Computed values

rhombohedral aluminum fluoride
functional: r2SCAN
volume of the conventional unit cell (hexagonal axes, 24 atoms): 258.1 Å³